Calculations on ordered AgCl0.25I0.75 (P3m1) with LDA yield a cell volume V of 223.5 Å³ and a number of atoms in the cell of 8.

Calculations on InYAl2N4 (P3m1) with PBE yield a cell volume V of 110.6 Å³ and a number of formula units Z of 1.

Calculations on Sr2MgH6 (P-3m1) with LDA yield a cell volume V (9 atoms) of 101.7 Å³.

With HSE06, we obtain for VCo (Pm-3m) a cell volume V (2 atoms) of 24.56 Å³.

With PBE, we obtain for Tm6Co2Ga (Immm) a cell volume V (Z = 4) of 830.5 Å³ and a volume per atom of 23.07 Å³.

With PBEsol, we obtain for Ba2SrHf3O9 (Cmmm) a cell volume V (30 atoms) of 422.5 Å³ and a volume per atom of 14.08 Å³.

Calculations on ZrTiSe4 (P2/c) with r2SCAN yield a cell volume V of 302.1 Å³ and a number of atoms in the cell of 12.

With MACE-MPA-0 (machine-learned potential), we obtain for Ag2Se (Cmce) a cell volume V of 256.5 Å³ and a number of formula units Z of 4.

Calculations on YPt2Si2 (I4/mmm) with LDA yield a cell volume V (10 atoms) of 165.4 Å³.

Calculations on BiPtTiO6 (P212121) with HSE06+D3 yield a cell volume V (Z = 8) of 843.8 Å³ and a volume per atom of 11.72 Å³.

Calculations on PbSc7In7SnF48 (P1) with r²SCAN0 yield a cell volume V (64 atoms) of 1012 Å³.

With rev-vdW-DF2, we obtain for ZrSeTe (P6_3mc) a cell volume V (Z = 2) of 170.0 Å³ and a volume per atom of 28.34 Å³.

With PBE, we obtain for ordered Mg0.25Zn0.75Se (Cm) a cell volume V (16 atoms) of 391.6 Å³.

Calculations on HfTiGe2O8 (I-42m) with MACE-MPA-0 (machine-learned potential) yield a cell volume V (24 atoms) of 254.6 Å³ and a volume per atom of 10.61 Å³.

With SevenNet-l3i5+D3(BJ) (machine-learned potential), we obtain for Sb2S3 (Pnma) a cell volume V of 467.6 Å³ and a number of formula units Z of 4.

With r2SCAN, we obtain for Rh5Pt2 (I4/mmm) a cell volume V of 198.4 Å³ and a number of formula units Z of 2.

With r2SCAN, we obtain for Nb4NiP (P4/nbm) a cell volume V of 187.3 Å³ and a number of formula units Z of 2.

Calculations on Ba2HfO4 (I4/mmm) with r²SCAN+D3(BJ) yield a cell volume V of 232.0 Å³ and a number of formula units Z of 2.

Calculations on elpasolite Cs2NaSbCl6 with r²SCAN+rVV10 yield a cell volume V of 1216 Å³ and a number of atoms in the cell of 40.

With r2SCAN, we obtain for BaSn2O3 (Cmcm) a cell volume V of 499.7 Å³, a number of atoms in the cell of 24 and a volume per atom of 20.82 Å³.

With r²SCAN0, we obtain for Rb4Re2O9 (P1) a cell volume V (15 atoms) of 300.9 Å³.

Calculations on ordered Ba0.5Ca0.5O (Pnma) with r2SCAN yield a cell volume V (16 atoms) of 281.7 Å³.

With PET-OMat-S (machine-learned potential), we obtain for TaNbCo6 (P-6m2) a cell volume V of 96.30 Å³ and a number of formula units Z of 1.

With r2SCAN, we obtain for Ho6BiO12 (R-3) a cell volume V (hexagonal axes) of 779.8 Å³ and a number of formula units Z of 3.

With SevenNet-0 (machine-learned potential), we obtain for CuBiTe2 (P-4m2) a cell volume V of 137.7 Å³ and a number of formula units Z of 1.

With HSE12s, we obtain for YScPd2 (Immm) a cell volume V (Z = 2) of 158.8 Å³.

With PBEsol, we obtain for FePbTeO6 (P-31m) a cell volume V of 267.4 Å³ and a number of formula units Z of 2.

Calculations on Sc3Ga (I4/mmm) with r2SCAN yield a cell volume V of 169.4 Å³ and a number of formula units Z of 2.

Calculations on NbW (Fd-3m) with PET-OMat-S (machine-learned potential) yield a cell volume V of 273.2 Å³ and a number of atoms in the cell of 16.

Calculations on Hf2Ru3N5 (I4/mmm) with SevenNet-0 (machine-learned potential) yield a cell volume V of 214.8 Å³, a number of atoms in the cell of 20 and a volume per atom of 10.74 Å³.

With r2SCAN, we obtain for YPt6Sb (P4/mmm) a cell volume V (8 atoms) of 135.0 Å³.

With r²SCAN+D3(BJ), we obtain for C2H5N3O3 (Cc) a cell volume V (52 atoms) of 419.9 Å³.